Calculated properties

Zr20.9Mg18.6O60.5 glass
functional: r2SCAN+rVV10
remark: a learned potential made the glass
mass density ρm: 4.607 g/cm³
Young modulus: 137 GPa
average cation coordination number: 5.66
mean bond length: 2.086 angstrom
per-atom formation energy: -3.37 eV per atom

Pr24Mg7In in P4/mmm
functional: r2SCAN
mass per unit volume: 5.87 g/cm³
ΔE vs. competing phases: 36 meV atom⁻¹
electronic density of states at the Fermi level N(EF): 1.07 per eV per atom

Ac2Co in Pnma, no. 62
functional: r2SCAN
mass per unit volume: 9.02 g/cm³
ΔE vs. competing phases: 182 meV atom⁻¹
cohesive energy per atom: 3.75 eV per atom
electronic density of states at the Fermi level N(EF): 0.89 per eV per atom

Mg2NbN3 in P2_1/c, no. 14
functional: r2SCAN
mass per unit volume: 4.83 g/cm³
ΔE vs. competing phases: 11 meV atom⁻¹
cohesive energy per atom: 5.27 eV per atom

AlSbF6 in C2/m, no. 12
functional: PBEsol
mass per unit volume: 3.640 g/cm³
average nearest-neighbor distance: 1.866 angstrom
a-axis lattice constant: 9.453 angstrom
length of lattice vector b: 5.661 angstrom
cell length c: 5.475 angstrom
conventional-cell β: 125.1 °

LiPH2Se2 in C2/m, no. 12
functional: r2SCAN
mass per unit volume: 2.84 g/cm³
ΔE vs. competing phases: 1 meV atom⁻¹
cohesive energy per atom: 2.89 eV per atom

Ge2Sb2Te5 glass
functional: r2SCAN+rVV10
remark: a learned potential made the glass
dens.: 5.69 g/cm³

ZnMoN2 in P6_3mc, no. 186
functional: r2SCAN
mass per unit volume: 7.52 g/cm³
cohesive energy per atom: 4.59 eV per atom